First-principles data

Ba2BiSb2 in Immm, temperature: 700 by PET-MAD corrected by r2SCAN+rVV10, by classical dynamics at 300 K -> linear thermal expansion coefficient at 300 K from molecular dynamics with a DFT-corrected potential 17.17 ppm/K